Calculated properties

optB88-vdW gives B19 WIr a unit cell volume (4 atoms) of 60.96 Å³.

PBE predicts that polar orthorhombic hafnium dioxide [#29] has a unit cell volume (Z = 4) of 134.0 Å³.

r2SCAN gives MgZn3O4 [#6] a unit cell volume of 94.83 Å³ and a number of formula units Z of 1.

r2SCAN predicts that CaRhAs2 [#62] has a unit cell volume of 324.3 Å³ and a number of atoms in the cell of 16.

r²SCAN+rVV10 gives BaBe(OH)4 [#88] a volume of the conventional unit cell (Z = 4) of 388.4 Å³ and a volume per atom of 9.710 Å³.

r2SCAN gives VMoN2 [#164] a unit cell volume of 37.26 Å³ and a number of atoms in the cell of 4.

PET-MAD-S 1.6 (machine-learned potential) gives SnGeSe2 [#123] a unit cell volume of 100.0 Å³ and a number of atoms in the cell of 4.

r2SCAN gives Ba2GaHfO5F [I4mm] a cell volume of 276.0 Å³ and a number of atoms in the cell of 20.

PBEsol gives Zn2SeTe [#6] a cell volume V of 299.0 Å³ and a number of formula units Z of 3.

r2SCAN predicts that Sr3Ag3In8 [#71] has a unit cell volume (Z = 2) of 723.8 Å³ and a volume per atom of 25.85 Å³.

r2SCAN gives TbBiNb2O8 [#3] a unit cell volume (Z = 1) of 152.9 Å³.

HSE06 predicts that delafossite AgAlO2 [R-3m] has a cell volume (hexagonal axes, 12 atoms) of 132.4 Å³.

r2SCAN gives Sr2Sb2O2S3 [#12] a unit cell volume of 396.3 Å³, a number of atoms in the cell of 18 and a volume per atom of 22.02 Å³.

WC predicts that Ba3Sc2Cu2O5S2 [#139] has a cell volume (Z = 2) of 457.2 Å³.

WC gives C15 NaPt2 [Fd-3m] a unit cell volume of 421.3 Å³ and a number of atoms in the cell of 24.

vdW-DF-cx+U gives half-Heusler ScPdSb a unit cell volume (12 atoms) of 251.1 Å³.

PBEsol gives rutile tungsten(IV) oxide a unit cell volume (Z = 2) of 65.58 Å³ and a volume per atom of 10.93 Å³.

MACE-MPA-0 (machine-learned potential) predicts that Ti2TaZn [#123] has a unit cell volume of 66.30 Å³ and a number of atoms in the cell of 4.

MS2 predicts that orthorhombic CsPbBr3 [Pnma] has a unit cell volume (20 atoms) of 804.4 Å³ and a volume per atom of 40.22 Å³.

r²SCAN+U+rVV10 predicts that MnHCl4 [C2/c] has a cell volume V (Z = 4) of 575.0 Å³ and a volume per atom of 23.96 Å³.

r²SCANh gives spinel cobalt(II,III) sulfide a unit cell volume (Z = 8) of 861.8 Å³ and a volume per atom of 15.39 Å³.

r2SCAN gives CuPTe3 [P42/mnm] a volume of the unit cell of 556.6 Å³ and a number of atoms in the cell of 20.

PBE predicts that DyFe6Si6 [#191] has a volume of the unit cell of 164.6 Å³, a number of atoms in the cell of 13 and a volume per atom of 12.66 Å³.

HISS+SOC gives Zr3Au2 [I4/mmm] a unit cell volume of 206.2 Å³, a number of atoms in the cell of 10 and a volume per atom of 20.62 Å³.

r2SCAN predicts that K2GdCuMo2O10 [#2] has a cell volume (Z = 2) of 488.6 Å³.

r2SCAN gives Re3Pt12Ni [#123] a volume of the unit cell of 239.6 Å³, a number of formula units Z of 1 and a volume per atom of 14.98 Å³.

LAK gives barium aluminum tantalate (Ba2AlTaO6) [#123] a unit cell volume of 131.8 Å³ and a number of atoms in the cell of 10.

r2SCAN predicts that Li2EuGeSe4 [I-42m] has a unit cell volume of 379.8 Å³ and a number of formula units Z of 2.

HSE06+D3 gives TlCl3 [C2/m] a volume of the conventional unit cell of 465.1 Å³ and a number of atoms in the cell of 16.

PET-OMat-S+D3(BJ) (machine-learned potential) gives Cd3PbSTe3 [#156] a unit-cell volume of 276.7 Å³ and a number of formula units Z of 1.

r²SCAN+D4 gives Hg3TeSe2 [C2] a volume of the unit cell (Z = 2) of 341.9 Å³ and a volume per atom of 28.49 Å³.

r2SCAN gives ThCr2Si2-type TlCo2S2 [#139] a unit-cell volume of 188.3 Å³, a number of formula units Z of 2 and a volume per atom of 18.83 Å³.